SrCaLa2Co [P4/mmm] by r2SCAN -> number of interstitial electrons per formula unit 0.23
YMg4Au [P-62m] by r2SCAN -> number of interstitial electrons per formula unit 0.24
Ba2NiP [R3m] by r2SCAN+rVV10 -> number of interstitial electrons per formula unit 0.12
hexagonal Cs6InS4 [P63mc] by r2SCAN+rVV10 -> number of interstitial electrons per formula unit 0.27
cubic Ca8PtN4 [F-43m] by r2SCAN -> number of interstitial electrons per formula unit 0.78
cubic Sr3Pd6Al2 [Im-3m] by r2SCAN -> number of interstitial electrons per formula unit 0.15
triclinic CaLa3Y3 [P-1] by r2SCAN -> number of interstitial electrons per formula unit 0.13
monoclinic Rb5OBr [C2/c] by r2SCAN+rVV10 -> number of interstitial electrons per formula unit 0.27
orthorhombic Sc7In3 [Immm] by r2SCAN -> number of interstitial electrons per formula unit 0.28
cubic Ti2Ni [Fd-3m] by r2SCAN -> number of interstitial electrons per formula unit 0.03
trigonal HfZrN [P3m1] by r2SCAN -> number of interstitial electrons per formula unit 0.10
tetragonal Y5Ga2As [I4/mcm] by r2SCAN -> number of interstitial electrons per formula unit 0.23